Computed values

r²SCAN predicts that LaZn2 (No. 191) has a La 5d orbital occupancy per atom of 2.8, an occupied La 5d band center relative to the Fermi level of -1.80 eV, a La 4f orbital occupancy per atom of 0.2, an occupied La 4f band center relative to the Fermi level of -1.10 eV, a Zn 3d orbital occupancy per atom of 9.9 and an occupied Zn 3d band center relative to the Fermi level of -7.25 eV.